DFT results

With NEVPT2, we obtain for Na3Al3(PO4)4 in C2/c an energy of Cr³⁺'s ⁴T2 band of 2.05 eV and an energy of Cr³⁺'s ⁴T1(F) band of 3.08 eV.